Simulation summary

PBEsol gives MnFeNi (I4mm) (remark: doubtful; another spin order may be lower) a net moment per formula unit of 0.53 μB.